First-principles data

r2SCAN meta-GGA gives ReAl2 (I4/mmm, no. 139) a net moment per formula unit of 0.84 μB.